| Crystal | Symmetry | Theory | Energy of cohesion [eV per atom] |
|---|---|---|---|
| COTe | R3m | AFQMC | 4.329 |